compound  case  functional  remark  top zone-centre optical mode [1/cm]
hexagonal yttrium disilicide  +1.6% uniaxial strain along [0001]  SOGGA  without LO-TO splitting  435